First-principles data

Calculations on cubic silicon(1 1 0) surface in Ia3̄ (9.3 Å layer with hydrogen surface passivation) with rSCAN (remark: doubtful: it includes the strain energy of another functional's geometry) yield a surface formation energy with respect to the bulk and H₂ molecules of 0.000 J/m^2.
With GGA-PBEsol, we obtain for orthorhombic SiSn(0 1 0) surface in Amm2 (8.4 Å layer with hydrogen surface passivation) a surface formation energy with respect to the bulk and H₂ molecules of 0.365 J/m^2.
Calculations on cubic carbon(1 1 0) surface in Fd3̄m (16.4 Å layer with hydrogen surface passivation) with GGA-PBE yield a surface formation energy with respect to the bulk and H₂ molecules of -0.807 J/m^2.
With GGA-PBE, we obtain for the (0001) surface of 4H-Ge in P63/mmc (20.0 Å film, hydrogen-capped) a surface formation energy with respect to the bulk and H₂ molecules of 0.239 J/m^2.